Crystal, Symmetry, Method, Result
Co2VAl, Fm-3m, DFT-PBE, cell volume 190.4 Å³; number of atoms in the cell 16; volume per atom 11.90 Å³
SrMg2P2, "I4/mmm, no. 139", DFT-r2SCAN, unit cell volume 226.3 Å³; number of formula units Z 2
RhAl3, "P6_3/mmc, no. 194", TPSS, cell volume 122.3 Å³; number of formula units Z 2; volume per atom 15.29 Å³
Fe6SnSi, "P4/mmm, no. 123", DFT-r2SCAN, volume of the conventional unit cell 101.1 Å³; number of formula units Z 1; volume per atom 12.64 Å³
B2 CoGa, "Pm-3m, no. 221", PET-OMat-S (machine-learned potential), unit-cell volume (2 atoms) 23.96 Å³; volume per atom 11.98 Å³
PdAu, R-3m, DFT-PBEsol, volume of the conventional unit cell (hexagonal axes) 94.43 Å³; number of atoms in the cell 6
Ta4Nb3MoC6, "Pm, no. 6", DFT-PBEsol, volume of the conventional unit cell 167.9 Å³; number of formula units Z 1
GaGeSb, "P-3m1, no. 164", DFT-PBEsol, cell volume (Z = 2) 161.1 Å³
BeTe, "Fm-3m, no. 225", GFN1-xTB (tight binding), unit-cell volume 139.3 Å³; number of atoms in the cell 8
HfCo4Ge6, "I-42m, no. 121", DFT-r2SCAN, volume of the unit cell 321.6 Å³; number of formula units Z 2
ScHfSnN, "P-3m1, no. 164", HSE12+SOC, cell volume V (Z = 2) 132.9 Å³
wurtzite CdTe, "P6_3mc, no. 186", DFT-PBE, unit cell volume (Z = 2) 145.1 Å³